{"formula": "SrMgCoF6", "sg": "P-31c, No. 163", "xc": "r2SCAN+U", "highest phonon frequency ω_max [cm⁻¹]": 527, "highest LO phonon frequency at Γ [cm⁻¹]": 527, "phonon band center [cm⁻¹]": 265, "Debye characteristic temperature from the first moment of the phonon spectrum [K]": 508, "largest gap in the phonon spectrum [cm⁻¹]": 12, "zero-point vibrational energy (ZPVE) [meV/atom]": 49.2}
{"formula": "AgIn5Se8", "sg": "P-42m, No. 111", "xc": "r2SCAN+rVV10", "highest phonon frequency ω_max [cm⁻¹]": 239, "highest LO phonon frequency at Γ [cm⁻¹]": 237, "phonon band center [cm⁻¹]": 131, "Debye characteristic temperature from the first moment of the phonon spectrum [K]": 251, "largest gap in the phonon spectrum [cm⁻¹]": 10, "zero-point vibrational energy (ZPVE) [meV/atom]": 24.3}
{"formula": "Y2AlSi2", "sg": "Immm, No. 71", "xc": "DFT-r2SCAN", "highest phonon frequency ω_max [cm⁻¹]": 388, "phonon band center [cm⁻¹]": 214, "Debye characteristic temperature from the first moment of the phonon spectrum [K]": 410, "largest gap in the phonon spectrum [cm⁻¹]": 8, "zero-point vibrational energy (ZPVE) [meV/atom]": 39.8, "specific isochoric heat capacity c_v at T = 298 K [kJ/(kg K)]": 0.434}
{"formula": "HfF4", "sg": "P2_1/c, No. 14", "xc": "DFT-r2SCAN", "highest phonon frequency ω_max [cm⁻¹]": 664, "phonon band center [cm⁻¹]": 304, "Debye characteristic temperature from the first moment of the phonon spectrum [K]": 583, "largest gap in the phonon spectrum [cm⁻¹]": 69, "zero-point vibrational energy (ZPVE) [meV/atom]": 56.5, "specific isochoric heat capacity c_v at T = 298 K [kJ/(kg K)]": 0.402}
{"formula": "MgGaRhO4", "sg": "Imma, No. 74", "xc": "DFT-r2SCAN", "highest phonon frequency ω_max [cm⁻¹]": 739, "highest LO phonon frequency at Γ [cm⁻¹]": 739, "phonon band center [cm⁻¹]": 405, "Debye characteristic temperature from the first moment of the phonon spectrum [K]": 778, "largest gap in the phonon spectrum [cm⁻¹]": 0, "zero-point vibrational energy (ZPVE) [meV/atom]": 75.4}
{"formula": "Pb2ZrTiO6", "sg": "P4mm, No. 99", "xc": "DFT-r2SCAN", "highest phonon frequency ω_max [cm⁻¹]": 857, "highest LO phonon frequency at Γ [cm⁻¹]": 809, "phonon band center [cm⁻¹]": 293, "Debye characteristic temperature from the first moment of the phonon spectrum [K]": 561, "largest gap in the phonon spectrum [cm⁻¹]": 22, "zero-point vibrational energy (ZPVE) [meV/atom]": 54.4}
{"formula": "MgSn2O3", "sg": "Pnma, No. 62", "xc": "DFT-r2SCAN", "highest phonon frequency ω_max [cm⁻¹]": 589, "highest LO phonon frequency at Γ [cm⁻¹]": 585, "phonon band center [cm⁻¹]": 295, "Debye characteristic temperature from the first moment of the phonon spectrum [K]": 566, "largest gap in the phonon spectrum [cm⁻¹]": 23, "zero-point vibrational energy (ZPVE) [meV/atom]": 54.9}
{"formula": "Hf2N2Se", "sg": "P6_3/mmc, No. 194", "xc": "DFT-r2SCAN", "highest phonon frequency ω_max [cm⁻¹]": 699, "highest LO phonon frequency at Γ [cm⁻¹]": 665, "phonon band center [cm⁻¹]": 312, "Debye characteristic temperature from the first moment of the phonon spectrum [K]": 598, "largest gap in the phonon spectrum [cm⁻¹]": 154, "zero-point vibrational energy (ZPVE) [meV/atom]": 58.0}
{"formula": "BaTaF7", "sg": "Pa-3, No. 205", "xc": "DFT-r2SCAN", "highest phonon frequency ω_max [cm⁻¹]": 651, "highest LO phonon frequency at Γ [cm⁻¹]": 651, "phonon band center [cm⁻¹]": 283, "Debye characteristic temperature from the first moment of the phonon spectrum [K]": 544, "largest gap in the phonon spectrum [cm⁻¹]": 83, "zero-point vibrational energy (ZPVE) [meV/atom]": 52.7}
{"formula": "rhombohedral BiI3", "sg": "R-3, No. 148", "xc": "r2SCAN+rVV10", "highest phonon frequency ω_max [cm⁻¹]": 151, "highest LO phonon frequency at Γ [cm⁻¹]": 151, "phonon band center [cm⁻¹]": 73, "Debye characteristic temperature from the first moment of the phonon spectrum [K]": 139, "largest gap in the phonon spectrum [cm⁻¹]": 10, "zero-point vibrational energy (ZPVE) [meV/atom]": 13.5}
{"formula": "BaLa(BO3)2", "sg": "C2/c, No. 15", "xc": "DFT-r2SCAN", "remark": "may be too low, without LO-TO splitting", "highest phonon frequency ω_max [cm⁻¹]": 1246}
{"formula": "Ba3HfSn2O9", "sg": "P-3m1, No. 164", "xc": "DFT-r2SCAN", "highest phonon frequency ω_max [cm⁻¹]": 783, "phonon band center [cm⁻¹]": 293, "Debye characteristic temperature from the first moment of the phonon spectrum [K]": 562, "largest gap in the phonon spectrum [cm⁻¹]": 92, "zero-point vibrational energy (ZPVE) [meV/atom]": 54.5, "specific isochoric heat capacity c_v at T = 298 K [kJ/(kg K)]": 0.317}